Computed values

compound	symmetry	system	theory	remark	result
Ca2PtPd3Si4	P-4m2	neutral calcium-on-palladium antisite defect (4-fold site), 40-atom cell, from the pure elements	r2SCAN meta-GGA	-	defect formation energy 1.8 eV
Pm-3m TiRe(110) on Pn-3m Cu2O(110)	-	-	r2SCAN+rVV10	this method failed a lab check: work of separation	work of separation 3.45 J/m^2
LiGdTe2	R-3m	-	harmonic phonons (r2SCAN, with PBEsol's Born charges)	-	r2SCAN zero-point vibrational energy 20.2 meV per atom; ω_max (r2SCAN) 261 cm⁻¹; min. cell-doubling phonon freq. (r2SCAN, imaginary as negative) 25 cm⁻¹; r2SCAN first phonon gap ω_top/ω_bottom (no gap = 1) 1; volumetric heat capacity at 298 K in the harmonic approximation (r2SCAN) 1.368 MJ/(m³·K)
ordered Sr0.5Ca0.5P	P-62m	-	r2SCAN + spin-orbit coupling	The undoped crystal's own electrons and holes change the coefficient by 10 μV/K or more up to 10¹⁹ per cm³ at 900 K, and the second set's often at heavier doping and lower temperature too. Those values hang on the gap, and on giving electrons and holes the same relaxation time. r2SCAN usually makes a gap too narrow. HSE06 gives these bands a gap of 1.11 eV	undoped electrical conductivity over relaxation time along the a axis at 600 K 0.0025 ×10¹⁸ per Ω m s; undoped electrical conductivity over relaxation time along the a axis at 900 K 0.054 ×10¹⁸ per Ω m s; intrinsic σ/τ along c at 600 K 0.013 ×10¹⁸ per Ω m s; intrinsic σ/τ along c at 900 K 0.29 ×10¹⁸ per Ω m s
ScCo3SiC	P6/mmm	-	r2SCAN meta-GGA	-	elastic shear modulus 122.3 GPa; elastic modulus (E) 311 GPa
HfGeO4	C2/c	sodium on the hafnium site, 1 in 4	DFT (PBEsol)	doubtful: it relaxed to a cell whose proportions differ from the given one's by over 8%	substitution energy E_sub 12.2 eV
CrPdP	P-62m	spins up-up-down	rVV10	-	density of states within about 0.2 eV of the Fermi energy 0.739 states/eV per atom; spin polarization P close to the Fermi level -6.65 %; maximum local spin moment 2.778 μB; relative energy (ferromagnetic start = 0) 146.8 meV per Cr atom
CoS2O6F2	P-3	-	r2SCAN+U+rVV10	-	phonon contribution to the Helmholtz free energy (T = 50 K) 92 meV per atom; phonon contribution to the Helmholtz free energy (T = 100 K) 91 meV per atom; phonon contribution to the Helmholtz free energy (T = 200 K) 81 meV per atom; phonon contribution to the Helmholtz free energy (T = 298 K) 65 meV per atom; phonon contribution to the Helmholtz free energy (T = 600 K) -16 meV per atom; phonon contribution to the Helmholtz free energy (T = 1000 K) -174 meV per atom